{"formula": "orthorhombic TlBaVO4", "sg": "Pnma", "xc": "r²SCAN", "volume of the unit cell [Å³]": 488.6, "number of formula units Z": 4, "volume per atom [Å³]": 17.45}
{"formula": "hexagonal Sc2Tc3Si", "sg": "P63/mmc", "xc": "r²SCAN", "volume of the unit cell (12 atoms) [Å³]": 195.8}
{"formula": "trigonal Ga5Al3N7P", "sg": "P3m1", "xc": "MACE-MPA-0 (machine-learned potential)", "volume of the unit cell (16 atoms) [Å³]": 196.7}
{"formula": "cubic ScHfIrCu", "sg": "F-43m", "xc": "MACE-MPA-0 (machine-learned potential)", "volume of the unit cell [Å³]": 274.9, "number of formula units Z": 4}
{"formula": "tetragonal FrMnAs", "sg": "P4/nmm", "xc": "r2SCAN+rVV10", "volume of the unit cell [Å³]": 178.7, "number of formula units Z": 2, "volume per atom [Å³]": 29.78}
{"formula": "trigonal Se", "sg": "P3121", "xc": "PET-MAD-S 1.6 (machine-learned potential)", "volume of the unit cell [Å³]": 93.69, "number of atoms in the cell": 3}
{"formula": "C15 HfZn2", "sg": "Fd-3m", "xc": "LAK", "volume of the unit cell [Å³]": 405.1, "number of atoms in the cell": 24}
{"formula": "monoclinic Sb2F5", "sg": "C2", "xc": "r2SCAN+rVV10", "volume of the unit cell (Z = 12) [Å³]": 1362}
{"formula": "zinc-blende SiGe", "xc": "GGA-PBE", "volume of the unit cell [Å³]": 176.1, "number of formula units Z": 4, "volume per atom [Å³]": 22.01}
{"formula": "tetragonal Pb4MgS3Se2", "sg": "I4mm", "xc": "GGA-PBEsol", "volume of the unit cell [Å³]": 508.1, "number of formula units Z": 2}
{"formula": "Mg3Zn2CdSe6", "sg": "P31m", "xc": "GGA-PBEsol", "volume of the unit cell (Z = 1) [Å³]": 302.3}
{"formula": "CsKMnF4", "sg": "I4mm", "xc": "PBEsol+U", "volume of the unit cell [Å³]": 251.3, "number of formula units Z": 2}
{"formula": "epsilon-FeSi", "xc": "PET-OMat-S (machine-learned potential)", "volume of the unit cell [Å³]": 87.91, "number of formula units Z": 4, "volume per atom [Å³]": 10.99}
{"formula": "tetragonal In3GaAs4", "sg": "P-4m2", "xc": "GGA-PBEsol", "volume of the unit cell [Å³]": 214.2, "number of formula units Z": 1, "volume per atom [Å³]": 26.78}
{"formula": "cubic NaTl2Sn", "sg": "Fm-3m", "xc": "r²SCAN", "volume of the unit cell [Å³]": 447.5, "number of atoms in the cell": 16}
{"formula": "YScInN3", "sg": "P3m1", "xc": "SevenNet-l3i5 (machine-learned potential)", "volume of the unit cell (6 atoms) [Å³]": 78.86, "volume per atom [Å³]": 13.14}
{"formula": "tetragonal Cs2LaInI6", "sg": "P4/mmm", "xc": "GGA-PBEsol", "volume of the unit cell [Å³]": 514.4, "number of atoms in the cell": 10}
{"formula": "hexagonal CeNiSn", "sg": "P63/mmc", "xc": "GGA-PBE", "volume of the unit cell [Å³]": 138.0, "number of atoms in the cell": 6}
{"formula": "YScN2", "sg": "Pmmm", "xc": "r²SCAN", "volume of the unit cell (Z = 3) [Å³]": 157.1}
{"formula": "trigonal LaCrUO6", "sg": "P-31c", "xc": "r2SCAN+U", "volume of the unit cell [Å³]": 259.4, "number of formula units Z": 2, "volume per atom [Å³]": 14.41}
{"formula": "orthorhombic Co3P4", "sg": "Immm", "xc": "GGA-PBEsol", "remark": "doubtful: the cells may differ in a second way, such as a distortion that only some of them made, so their differences needn't come from the stated change", "volume of the unit cell [Å³]": 175.4, "number of atoms in the cell": 14}
{"formula": "tetragonal Ba6CdAu", "sg": "I4/mmm", "xc": "GGA-PBEsol", "volume of the unit cell [Å³]": 722.0, "number of formula units Z": 2}
{"formula": "monoclinic CuP2", "sg": "P21/c", "xc": "SevenNet-l3i5+D3(BJ) (machine-learned potential)", "volume of the unit cell (Z = 4) [Å³]": 183.8}
{"formula": "tetragonal SnGe2O4", "sg": "P42/mbc", "xc": "r²SCAN", "volume of the unit cell [Å³]": 422.2, "number of formula units Z": 4}